Compound & Symmetry & Functional & Phonon cutoff frequency from r2SCAN [1/cm] & DFT (r2SCAN) frequency of the lowest-lying period-doubling lattice mode (imaginary taken as negative) [1/cm] & Edge wavenumber ratio ν$_{high}$/ν$_{low}$ for the first gap in the r2SCAN lattice vibration spectrum (1 in the absence of a gap) & Harmonic vibrational heat capacity per unit volume at 298 K calculated with r2SCAN [MJ/(m³·K)] \\
\hline
Ho$_{6}$WO$_{12}$ & No. 148 & r2SCAN, harmonic & 803 & 56 & 1.14 & 2.473 \\